DFT results

At the r²SCAN+D3(BJ) level, C14H12N2O4 (space group P-1) shows a unit cell volume (32 atoms) of 293.1 Å³.
At the DFT-r2SCAN level, Eu2SrCl6 (space group Immm, No. 71) shows a unit cell volume (18 atoms) of 506.3 Å³ and a volume per atom of 28.13 Å³.
At the PBE+D3(BJ) level, ZnCuO2 (space group P3m1, No. 156) shows a unit cell volume (4 atoms) of 47.25 Å³.
At the r²SCAN+rVV10 level, Sb4TeSe5 (space group Pmn21, No. 31) shows a unit cell volume (20 atoms) of 572.6 Å³.
According to DFT-r2SCAN, ZrV2H3 (space group Cc) has a unit cell volume (24 atoms) of 229.2 Å³.
At the DFT-r2SCAN level, FeMnAs2 (space group C2/m, No. 12) shows a unit cell volume (8 atoms) of 129.4 Å³.
According to PBE+D3(BJ), TaSTe (space group P-6m2) has a unit cell volume of 129.0 Å³ and a number of formula units Z of 2.
At the SevenNet-l3i5 (machine-learned potential) level, Al3CuGd (space group I4mm, No. 107) shows a unit cell volume of 184.8 Å³ and a number of atoms in the cell of 10.
At the DFT-r2SCAN level, Ta3BiO9 (space group Pnma, No. 62) shows a unit cell volume of 631.8 Å³ and a number of formula units Z of 4.
According to DFT-HSE06, Ga3PdPt2LaCa2 (space group Amm2, No. 38) has a unit cell volume (18 atoms) of 372.1 Å³.
At the DFT (LDA) level, Ga3Ir4Ge (space group P4/mmm, No. 123) shows a unit cell volume (8 atoms) of 110.0 Å³.
According to SevenNet-l3i5+D3(BJ) (machine-learned potential), ZnCd4Se5 (space group I-4, No. 82) has a unit cell volume of 548.2 Å³ and a number of atoms in the cell of 20.
At the r²SCAN+D3(BJ) level, GaTlO2Cl2 (space group C2/c, No. 15) shows a unit cell volume of 446.7 Å³, a number of formula units Z of 4 and a volume per atom of 18.61 Å³.
At the DFT-PBEsol level, SnHf3Si (space group Cmmm, No. 65) (remark: doubtful) shows a unit cell volume (20 atoms) of 391.6 Å³.
According to DFT-r2SCAN, Pt2MnMo (space group P4/mmm, No. 123) has a unit cell volume of 59.80 Å³ and a number of formula units Z of 1.
At the MACE-MPA-0 (machine-learned potential) level, Cr2W2Ta (space group I4/mmm, No. 139) shows a unit cell volume of 148.8 Å³ and a number of atoms in the cell of 10.